DFT results

Cu6ZnSn (P-6m2, #187) | r²SCAN | unit cell volume: 103.7 Å³ | number of formula units Z: 1
Pt3AgCu4 (Pmm2) | SG4 | cell volume: 108.1 Å³ | number of formula units Z: 1
Sr3CeTh2P6 (C2/m, #12) | r2SCAN+rVV10 | cell volume V (Z = 2): 651.4 Å³ | volume per atom: 27.14 Å³
FeNiSb (P-62m, #189) | PBEsol | volume of the conventional unit cell (18 atoms): 298.8 Å³
Nb5In2 (C2/m, #12) | r2SCAN+SOC | conventional cell volume: 266.0 Å³ | number of formula units Z: 2
NiNb2O6 (P4_2/mnm, #136) | SevenNet-l3i5 (machine-learned potential) | cell volume: 212.6 Å³ | number of formula units Z: 2
SbSeI (Pnma, #62) | vdW-DF3-opt2 | unit-cell volume: 377.3 Å³ | number of formula units Z: 4
BaPbCu4O6 (C2/m, #12) | vdW-DF3-opt2 | conventional cell volume (Z = 2): 344.3 Å³ | volume per atom: 14.35 Å³
rhombohedral KIO3 (R3m) | r²SCAN | unit-cell volume (hexagonal axes): 268.1 Å³ | number of formula units Z: 3
NaBiW2O8 (C2/m, #12) | MACE-MPA-0 (machine-learned potential) | unit-cell volume (48 atoms): 684.2 Å³
FrBrCl (C2/m, #12) | r²SCAN | unit-cell volume: 527.0 Å³ | number of formula units Z: 4 | volume per atom: 43.92 Å³
SrGe2VO6 (Pbcn, #60) | r2SCAN+U | conventional cell volume: 508.4 Å³ | number of atoms in the cell: 40
BaSr2Ca3O6 (C2) | HSE06 | volume of the unit cell (Z = 2): 460.8 Å³ | volume per atom: 19.20 Å³
NbZrTa2O8 (P-4m2) | MACE-MPA-0 (machine-learned potential) | cell volume: 132.0 Å³ | number of formula units Z: 1
W2CrMoO12 (Amm2) | PBEsol | unit cell volume (32 atoms): 435.1 Å³ | volume per atom: 13.60 Å³
MnP-type FeP (Pnma) | PBE | conventional cell volume (Z = 4): 90.72 Å³ | volume per atom: 11.34 Å³
LaPtAs (Cmcm) | MACE-MPA-0 (machine-learned potential) | unit cell volume (Z = 4): 275.5 Å³
La2MgMoO6 (P-1, #2) | r²SCAN | cell volume (Z = 1): 125.9 Å³
Pd8AuGe2 (C2/m) | r²SCAN | unit cell volume (Z = 2): 337.5 Å³
Pb2Ge2SeS2Te3 (Cm, #8) | PET-MAD-S 1.6 (machine-learned potential) | cell volume: 585.9 Å³ | number of formula units Z: 2
Au4CuIn (Cmmm) | r²SCAN | cell volume: 207.2 Å³ | number of atoms in the cell: 12
NaCuFeTeSe (P3m1) | PBEsol | cell volume: 315.5 Å³ | number of formula units Z: 3
Sc2InGaN4 (R3m) | MACE-MPA-0 (machine-learned potential) | volume of the unit cell (hexagonal axes): 274.0 Å³ | number of atoms in the cell: 24
scheelite-type TbTaO4 | r²SCAN | volume of the unit cell (24 atoms): 298.8 Å³